rhombohedral U4CeCN4 in R-3m
functional: DFT (r2SCAN)
states at the Fermi level: 0.91 per eV per atom